- monoclinic Hf2ZrSnS8 (P2/m): BEEF-vdW (remark: doubtful: it includes the strain energy of another functional's geometry) energy relative to the P2 ordering -0.922 meV per atom